According to HSE06, hexagonal Na3Sb in P63/mmc has a volume of the conventional unit cell (Z = 2) of 234.2 Å³.
At the r2SCAN+rVV10 level, monoclinic Hg2Cd3S4Cl2 in Cm shows a unit cell volume of 587.8 Å³ and a number of formula units Z of 2.
At the optB86b-vdW level, thortveitite-type scandium disilicate shows a cell volume of 255.6 Å³, a number of formula units Z of 2 and a volume per atom of 11.62 Å³.
According to PET-OMat-S (machine-learned potential), CaO2 in I4/mmm has a volume of the unit cell of 77.01 Å³, a number of atoms in the cell of 6 and a volume per atom of 12.83 Å³.
At the PBE level, rhombohedral PbZnS2 in R-3m shows a conventional cell volume (hexagonal axes) of 258.6 Å³ and a number of atoms in the cell of 12.
At the r2SCAN+D3(BJ)-ATM level, CuO in P42/mnm shows a unit cell volume of 92.98 Å³, a number of formula units Z of 4 and a volume per atom of 11.62 Å³.
At the SevenNet-0 (machine-learned potential) level, orthorhombic WTaIrPt in Pmm2 shows a unit cell volume of 63.50 Å³, a number of atoms in the cell of 4 and a volume per atom of 15.87 Å³.
According to LDA, orthorhombic Sr2Ru4Si2AsP in Amm2 has a volume of the conventional unit cell of 347.6 Å³, a number of formula units Z of 2 and a volume per atom of 17.38 Å³.